Ga$_2$CuIr$_2$CoTi$_2$ in P$\bar{4}$m2 by vdW-DF-cx (remark: other calculations of this phase find no net moment) → magnetic moment 1.22 μB/formula unit
WTa$_2$N$_2$ in I4/mmm by DFT (r2SCAN) → magnetic moment 0.00 μB/formula unit
Cu$_2$EuBaTe$_2$F$_2$ in P4mm by DFT (r2SCAN) → magnetic moment 0.00 μB/formula unit
SnCdCs$_2$Se$_4$ in C2/c by r²SCAN+rVV10 → magnetic moment 0.00 μB/formula unit
rutile VO2 in P42/mnm by DFT (PBE) → magnetic moment 1.00 μB/formula unit
Ni$_4$Co$_5$Al in P3m1 by DFT (r2SCAN) (remark: another spin order may be lower) → magnetic moment 11.30 μB/formula unit
Ba2SnO3 in P-3m1 by DFT (r2SCAN) → magnetic moment 0.00 μB/formula unit
AuFePd$_2$ in P4/mmm by WC → magnetic moment 3.59 μB/formula unit